First-principles data

1. BaAgLiSe2 in Cmme: LDA unit cell volume (20 atoms) 468.5 Å³
2. ZrTaSi2 in Pmn21: PET-MAD-S 1.6 (machine-learned potential) unit cell volume (8 atoms) 129.5 Å³
3. Ga3AlO6 in P-1: HSE06 unit cell volume 203.6 Å³, number of formula units Z 2
4. Mg5TeSe3S in R3m: HSE06+D3 unit cell volume (hexagonal axes) 594.6 Å³, number of formula units Z 3
5. Hf2TaRu5Si2 in P4/mbm: r2SCAN unit cell volume 305.4 Å³, number of atoms in the cell 20
6. SnMoS4 in P-6m2: r2SCAN+D3(BJ) unit cell volume (Z = 1) 120.2 Å³
7. RbCl2F in P4/mmm: PET-MAD-S 1.6+D3(BJ) (machine-learned potential) unit cell volume (Z = 1) 105.5 Å³, volume per atom 26.37 Å³
8. Ag2Se in Fd-3m: r2SCAN unit cell volume 1463 Å³, number of atoms in the cell 24
9. HfTe2Cl2 in C2/m: rev-vdW-DF2 unit cell volume (Z = 4) 544.1 Å³
10. YAl3O6 in R3: PBEsol unit cell volume (hexagonal axes) 288.7 Å³, number of atoms in the cell 30
11. TaMo in Cmmm: r2SCAN unit cell volume 66.76 Å³, number of formula units Z 2
12. lautite (CuAsS): r2SCAN+D4 unit cell volume 228.0 Å³, number of formula units Z 4, volume per atom 19.00 Å³